DFT results

compound; space group; case; functional; remark; result
ordered Ba0.5Sr0.5Pt; Amm2; -; r2SCAN meta-GGA; -; "plasma frequency 1.21 eV; rms Fermi velocity 3.90 ×10⁵ m/s; resistivity times mean free path 149 ×10⁻¹⁶ Ω m²; lowest plasma frequency 0.74 eV; highest plasma frequency 1.70 eV; resistivity times mean free path along best axis 78.1 ×10⁻¹⁶ Ω m²"
AgPd2S3; P-3m1; -; r2SCAN meta-GGA; without LO-TO splitting; highest zone-center phonon 339 cm-1
double perovskite Sr2InNbO6; P21/c; Cr substituting for Nb; r²SCAN with HSE06 band edges; further charges may be stable; "zero phonon line (hole capture at charge -2) 2.97 eV; relaxation energy (hole capture at charge -2) 0.91 eV; mean phonon energy (hole capture at charge -2) 73 meV; lower bound on the Huang Rhys factor (hole capture at charge -2) 12.6; classical barrier to nonradiative capture (hole capture at charge -2) 1.15 eV; emission peak if radiative (hole capture at charge -2) 2.05 eV"
ScSnO2; R-3m; -; DFT (PBEsol); -; "elastic constant C33 315.2 GPa; elastic constant C44 27.99 GPa; Drude plasma energy (mean over directions) 5.791 eV; Drude plasma energy (in the basal plane) 7.038 eV; Drude plasma energy (along c) 1.244 eV; resistivity times mean free path, ρλ (mean over directions) 18.91 10⁻¹⁶ Ω m²"
ZnSnSbAs; R3m; at T = 600 K; r²SCAN+rVV10; -; "median speed (heat carriers along the worst direction) 1.2 km/s; median lifetime (heat carriers along the worst direction) 34 ps"
LaZn3Si; P4mm; -; r2SCAN meta-GGA; -; formation energy -0.43 eV/atom
CsCO2F; P21/m; -; r²SCAN shifted to the HSE06 gap; -; "refractive index at 589 nm (at 18° from c) 1.38; refractive index at 589 nm (at 38° from a) 1.46; refractive index at 589 nm (along b) 1.53"
AgPtCu2; P2/c; (001) plane strained biaxially by +2%, remaining dimensions unchanged; r2SCAN meta-GGA; -; "density of states within about 0.2 eV of the Fermi level 0.363 states/eV per atom; mean in-plane stress, positive in tension 6.244 GPa"
BaAu2Bi2; P21/m; -; r²SCAN+rVV10; -; "shear modulus 19.1 GPa; Young's modulus 52.0 GPa; Poisson ratio 0.36; density 11.1 g/cm³; hydrostatic bulk modulus 63.9 GPa; universal anisotropy index 0.60"
NiPt3S4; Fmmm; -; HSE06 hybrid DFT; doubtful: it includes the strain energy of another functional's geometry; formation energy -0.63 eV/atom
Co2Zn2B; P4/mbm; -; r2SCAN meta-GGA; -; "electrons per atom (filled shells, Co 3d) 8.0; band centre from the Fermi level (filled shells, Co 3d) -2.17 eV; electrons per atom (filled shells, Zn 3d) 10; band centre from the Fermi level (filled shells, Zn 3d) -7.46 eV; electrons per atom (filled shells, B 2p) 2.9; band centre from the Fermi level (filled shells, B 2p) -3.96 eV"
TiB; Pnma; -; r2SCAN meta-GGA; -; "mean linear thermal expansion (1000 K) 8.3 ppm/K; mean linear thermal expansion (1300 K) 8.5 ppm/K"
Ba4ZrV3O12; C2; -; r²SCAN+U; -; "electron mass (along b) 1.1 m_e; electron mass (at 5° from c) 5.1 m_e; electron mass (at 5° from the normal to the bc plane) 50 m_e"
Ag2CdSiS4; I-42m; -; phonons at Γ and the response to a field (r²SCAN); -; "static permittivity, as AMSET was given it 8.9; polar phonon's effective energy 29 meV"
MgMn2Fe2(PO4)4; Pm; -; r²SCAN+U shifted to the HSE06 gap; -; "calculated onset above band gap 0.65 eV; onset of direct absorption at 10 per μm 3.38 eV; direct absorption at 589 nm 0.051 per μm; efficiency of an ideal solar cell 0.5 μm thick by direct absorption 10.5 %"
ScMg2Rh2; Cmmm; -; r2SCAN meta-GGA; -; "electrons per atom (filled shells, Sc 3d) 1.8; band centre from the Fermi level (filled shells, Sc 3d) -2.43 eV; electrons per atom (filled shells, Rh 4d) 8.7; band centre from the Fermi level (filled shells, Rh 4d) -2.35 eV"
CoAsTe; P213; (001) slab, 14.8 Å thick film; DFT (PBEsol); -; surface ionization energy 4.78 eV
TlSrMoF6; P-31c; -; r²SCAN+U; -; "electrons per atom (filled shells, F 2p) 5.7; band centre from the valence band top (filled shells, F 2p) -4.24 eV"
Cd4MnS4Se; I-4; no spin; N12; doubtful: it includes the strain energy of another functional's geometry; energy relative to the ferromagnetic start 1468 meV per Mn atom
Ca2TaN3; C2/c; -; PET-OMat-S+D3(BJ) (machine-learned potential); -; volume 15.2 Å³/atom
SrBe2(PO4)2; P21/c; -; r2SCAN meta-GGA; -; "electron density of states mass 0.53 m_e; effective density of conduction states at 300 K 9.6e+18 per cm³; distance to the next conduction band 1.30 eV; hole mass 25 m_e; hole density of states mass 21 m_e; effective density of valence states at 300 K 2.4e+21 per cm³"
CaMg4Pd2; P42/mnm; -; r2SCAN meta-GGA; -; "reflectance (450 nm) 63 %; reflectance (550 nm) 74 %; reflectance (633 nm) 77 %; reflectance (650 nm) 78 %"
Cu2SiSe3; Cc; (010) slab; r²SCAN+D4; -; surface ionization energy 5.09 eV
SiBOxNy glass (Si:B = 90:10, O:N = 75:25); -; -; r²SCAN with HSE06's shift; a learned potential made the glass; "calculated Tauc gap 5.96 eV; refractive index at 633 nm 1.582"